Computed values

- amorphous Si3N4, gallium-on-silicon substitution (Ga_Si): HSE06 (remark: this method failed its lab check in oxides; a learned potential made the glass; the carrier often lies away from the defect) standard deviation over sites of the transition level above valence band (0/-1) 0.20 eV, standard deviation over sites of the transition level above valence band (-1/-2) 0.35 eV, standard deviation over sites of the transition level above valence band (-2/-3) 0.55 eV, standard deviation over sites of the transition level above valence band (-1/-3) 0.38 eV
- amorphous ZrSiO4, copper interstitial defect (Cu_i): HSE06 (remark: this method failed its lab check; a learned potential made the glass; the carrier often lies away from the defect) standard deviation over sites of the transition level above valence band (+3/+2) 0.12 eV